1. L21 ScPt2In: mBEEF unit cell volume (16 atoms) 277.2 Å³
2. Rh5Al3 (Cmmm, #65): r2SCAN meta-GGA conventional cell volume 216.2 Å³, number of formula units Z 2, volume per atom 13.52 Å³
3. BaPdTe (F-43m, #216): r2SCAN meta-GGA unit cell volume 364.3 Å³, number of formula units Z 4
4. InAl4PAs4 (Imm2): MACE-MPA-0 (machine-learned potential) unit cell volume (20 atoms) 477.6 Å³
5. LaAg7Zn5 (Imm2, #44): r2SCAN meta-GGA volume of the unit cell 454.0 Å³, number of atoms in the cell 26
6. SnSi3O8 (Fmm2): DFT-LDA conventional cell volume 932.8 Å³, number of formula units Z 4
7. Ir2CuAl4 (R-3m, #166): r2SCAN meta-GGA unit cell volume (hexagonal axes) 306.7 Å³, number of formula units Z 3
8. chalcopyrite AgFeSe2: vdW-DF2 conventional cell volume (16 atoms) 424.8 Å³
9. LuTaN2O (Pmc2_1, #26): AM05 unit cell volume (10 atoms) 122.5 Å³
10. TaNbMo2As8 (Pm, #6): r2SCAN meta-GGA unit cell volume 210.7 Å³, number of atoms in the cell 12
11. Ba3GaSb3 (Pnma, #62): r2SCAN+rVV10 unit-cell volume (Z = 4) 1053 Å³, volume per atom 37.59 Å³
12. La4Pd9Al24 (P-1, #2): r2SCAN meta-GGA unit-cell volume (Z = 1) 658.2 Å³
13. BaNd2NiO5 (Immm): r2SCAN+U unit cell volume 267.7 Å³, number of atoms in the cell 18, volume per atom 14.87 Å³
14. SrB4Se7 (Pmn2_1, #31): r2SCAN meta-GGA volume of the unit cell (24 atoms) 464.2 Å³
15. Hf2PtNiGe2 (R3m): SCAN+rVV10 cell volume V (hexagonal axes, 18 atoms) 311.3 Å³
16. ZrPI (Pmmn, #59): r2SCAN+D4 unit cell volume 181.1 Å³, number of formula units Z 2
17. W3V (Fm-3m, #225): GGA-PBEsol unit cell volume 239.8 Å³, number of atoms in the cell 16
18. MgCdTe2 (P-4m2, #115): PBE+D3(BJ) unit cell volume 134.1 Å³, number of formula units Z 1, volume per atom 33.52 Å³
19. Ca2InSn (P4/mmm, #123): r2SCAN meta-GGA cell volume V 113.4 Å³, number of formula units Z 1
20. delafossite cuprous aluminate (R-3m, #166): DFT-LDA volume of the conventional unit cell (hexagonal axes) 115.4 Å³, number of atoms in the cell 12
21. Ti2PtPdGa2 (P-6m2): vdW-DF3-opt1 unit cell volume 89.66 Å³, number of atoms in the cell 6, volume per atom 14.94 Å³
22. CaCu9Sn4 (I4/mcm, #140): r2SCAN meta-GGA cell volume V (56 atoms) 907.8 Å³
23. Th3Rh7Be2 (Cmmm, #65): r2SCAN meta-GGA conventional cell volume (24 atoms) 404.4 Å³
24. B2 RuZr (Pm-3m, #221): r2SCAN meta-GGA volume of the conventional unit cell 34.62 Å³, number of formula units Z 1